First-principles data

Q: What does PET-OMat-S+D3(BJ) (machine-learned potential) give for a neutral vacant Zn site (Va_Zn) (site 2 of 2) in ZnTe (space group P6_3mc, no. 186) (32-atom cell, Te-rich)?
A: The formation energy is 1.17 eV.

Q: What does rev-vdW-DF2 give for a neutral C vacancy (site 2 of 2) in graphite (C) (space group P63/mmc) (36-atom cell, from the pure elements)?
A: The formation energy is 7.80 eV.